We ran r2SCAN+rVV10 on monoclinic Ni2TaSe6 (C2/m, #12) and found that its energy above hull is 79 meV/atom, its cohesive energy is 4.30 eV/atom, its states at Fermi level is 0.35 per eV per atom, its unenhanced Sommerfeld coefficient is 7.38 mJ/(mol K²), its density is 6.95 g/cm³ and its formation energy with spin-orbit coupling is -0.482 eV/atom. We ran DFT (r2SCAN) on cubic Zn2Pt6La3 (Im-3m, #229) and found that its energy above hull is 69 meV/atom, its cohesive energy is 5.44 eV/atom, its states at Fermi level is 0.49 per eV per atom, its unenhanced Sommerfeld coefficient is 12.6 mJ/(mol K²), its density is 12.54 g/cm³ and its formation energy with spin-orbit coupling is -0.974 eV/atom.